Simulation summary

crystal  symmetry  system  functional  remark  result
RuNiLa3  Pmmn  99Ru Mössbauer parameters  DFT (r2SCAN)  -  Ru Mössbauer isomer shift with respect to ruthenium metal 0.06 mm/s; quadrupole coupling eQV_zz at the Ru site 0.32 mm/s; EFG tensor eigenvalue V_zz for Ru 4.17 ×10²¹ V/m²; asymmetry parameter of the electric field gradient at Ru 0.24
GaCa2Ba  Cmcm  -  DFT (r2SCAN)  -  shear modulus G 12.5 GPa; Young's modulus E 31.1 GPa; Poisson's ratio 0.25; mass per unit volume 3.16 g/cm³; B 20.3 GPa; A^U 1.6
CuAl in contact with InGaAs2 (110)  -  -  r²SCAN with HSE06 band edges  this method failed its lab check  n-SBH -0.07 eV; p-SBH 0.59 eV
Au6MgY5  Immm  -  DFT (r2SCAN)  -  g(E_F) 0.55 per eV per atom
V2KIO8  C2/m  -  r²SCAN shifted to the HSE06 gap  -  zero-frequency electronic refractive index 2.15; high-frequency relative permittivity 4.64; real refractive index (589 nm) 2.32; Δn (long-wavelength limit) 0.118; birefringence at 589 nm 0.216; photon energy at which the direct absorption coefficient reaches 1 μm⁻¹ 2.96 eV
Am6VO12  R-3  -  DFT (r2SCAN)  -  V/N 14.1 A^3/atom
TaLiF6  R-3  -  DFT (r2SCAN)  -  closest Ta–F contact distance 1.91 Å; closest Li–F contact distance 2.01 Å
AlRb3O3  C2/m  -  an optimally tuned hybrid (PBE-based)  -  tuned short-range Fock exchange fraction α 30.4 %; Wannier function spread (tuning orbital) 1.33 Å²
MnIr3  I4/mmm  -  DFT (r2SCAN)  -  average Mn Bader charge 1.01 e; average Ir Bader charge -0.34 e
ScSrNaF6  P-31c  -  DFT (r2SCAN)  -  energy offset between the first and second valence bands 0.00 eV
C3H6BiI2NS2  C2/c  -  r²SCAN+rVV10  -  elastic constant C44 3.0 GPa; elastic constant C55 7.6 GPa; elastic constant C66 3.7 GPa; elastic constant C15 3.3 GPa; elastic constant C25 3.0 GPa; elastic constant C35 -1.7 GPa
AuBa2N  R-3m  -  r²SCAN+rVV10  -  formation energy relative to the convex hull 39 meV per atom; cohesion energy 3.96 eV atom⁻¹; mass per unit volume 7.32 g/cm³; formation energy per atom including spin-orbit coupling -0.670 eV atom⁻¹